Computed values

Co2PtAl3 (space group P4/mmm) by DFT (PBEsol) => cell volume V 73.67 Å³, number of formula units Z 1
chalcopyrite-type ZnSiP<sub>2</sub> by rev-vdW-DF2 => cell volume V (16 atoms) 305.6 Å³, volume per atom 19.10 Å³
ordered Rb<sub>0.5</sub>K<sub>0.5</sub>CdP (space group No. 164) by r²SCAN+rVV10 => cell volume V (6 atoms) 169.3 Å³
WCrP<sub>2</sub> (space group No. 194) by DFT (PBEsol) => cell volume V (8 atoms) 105.2 Å³
Cu5PdNi2 (space group I4/mmm) by hybrid DFT (HSE06) => cell volume V 191.2 Å³, number of formula units Z 2
Mn<sub>3</sub>Pt<sub>5</sub> (space group No. 65) by DFT (r2SCAN) => cell volume V 237.6 Å³, number of atoms in the cell 16, volume per atom 14.85 Å³
Pt<sub>7</sub>AlGe<sub>2</sub> (space group No. 139) by MACE-MPA-0 (machine-learned potential) => cell volume V (20 atoms) 322.6 Å³
Sr<sub>2</sub>ScLaIr (space group No. 123) by BLYP => cell volume V 194.6 Å³, number of formula units Z 1
AuCuSnBi (space group No. 10) by MACE-MPA-0 (machine-learned potential) => cell volume V (Z = 2) 182.9 Å³
Re<sub>3</sub>S<sub>3</sub>Se<sub>2</sub>Te (space group No. 8) by DFT (LDA) => cell volume V (18 atoms) 340.6 Å³, volume per atom 18.92 Å³
TaNbCN (space group No. 2) by SevenNet-l3i5 (machine-learned potential) => cell volume V 89.51 Å³, number of formula units Z 2, volume per atom 11.19 Å³
rubidium potassium sodium chloride (RbK2NaCl4) (space group No. 10) by PET-MAD-S 1.6 (machine-learned potential) => cell volume V 241.0 Å³, number of formula units Z 1
Ba<sub>2</sub>MgB<sub>2</sub>S<sub>6</sub> (space group No. 166) by hybrid DFT (HSE06) => cell volume V (hexagonal axes) 748.8 Å³, number of formula units Z 3, volume per atom 22.69 Å³
HfPtIn<sub>5</sub> (space group No. 123) by vdW-DF-C09 => cell volume V (Z = 1) 154.4 Å³
ordered Cd<sub>0.75</sub>Zn<sub>0.25</sub>Se (space group No. 215) by Stillinger-Weber (force field) => cell volume V 211.2 Å³, number of atoms in the cell 8, volume per atom 26.40 Å³
PdSe (space group R-3m) by DFT (r2SCAN) => cell volume V (hexagonal axes) 238.3 Å³, number of atoms in the cell 12
Fe<sub>22</sub>ZnC<sub>6</sub> (space group No. 225) by DFT (r2SCAN) => cell volume V 1167 Å³, number of formula units Z 4
RhNi<sub>3</sub>Ag<sub>2</sub> (space group No. 38) by DFT (PBEsol) => cell volume V 157.0 Å³, number of formula units Z 2, volume per atom 13.09 Å³
PbCd<sub>2</sub>SnSe<sub>4</sub> (space group No. 69) by PET-OMAD-S (machine-learned potential) => cell volume V 1583 Å³, number of atoms in the cell 64, volume per atom 24.74 Å³
Ba<sub>2</sub>Pt<sub>3</sub>Zn<sub>6</sub> (space group No. 189) by DFT (r2SCAN) => cell volume V (Z = 1) 230.5 Å³
Cu<sub>2</sub>MnSnSe<sub>4</sub> (space group No. 42) by DFT (PBE) => cell volume V (32 atoms) 775.8 Å³, volume per atom 24.24 Å³
Cs<sub>2</sub>Na<sub>2</sub>HfSe<sub>4</sub> (space group No. 21) by DFT (r2SCAN) => cell volume V 673.1 Å³, number of atoms in the cell 18, volume per atom 37.40 Å³
EuCd (space group Pnma) by HSE12s (remark: doubtful: it relaxed to a cell whose proportions differ from the given one's by over 8%) => cell volume V 284.5 Å³, number of formula units Z 4
PtHfTeSe<sub>6</sub> (space group No. 156) by r²SCAN+rVV10 => cell volume V (9 atoms) 222.4 Å³